Computed values

NaFeAs2O7 (C2)
functional: PBE+U
cell volume (Z = 2): 282.7 Å³
volume per atom: 12.85 Å³

OsO2 (Pbcn)
functional: r²SCAN
cell volume V (12 atoms): 124.1 Å³

Zr2S2SeTe (P21/m)
functional: GGA-PBEsol
volume of the unit cell: 309.5 Å³
number of formula units Z: 2
volume per atom: 25.79 Å³

AgPd(IO3)3 (P-1)
functional: vdW-DF-cx
cell volume: 421.7 Å³
number of formula units Z: 2

Cu2Al3 (P-3m1)
functional: LDA
unit-cell volume (5 atoms): 70.76 Å³

HfTaN (P4/nmm)
functional: GGA-PBEsol
conventional cell volume: 83.10 Å³
number of formula units Z: 2

RbCaF3 (Pm-3m)
functional: revPBE+D3
volume of the unit cell (Z = 1): 92.20 Å³
volume per atom: 18.44 Å³

Y3CoTe (P21/m)
functional: PET-OMat-S (machine-learned potential)
cell volume: 258.9 Å³
number of atoms in the cell: 10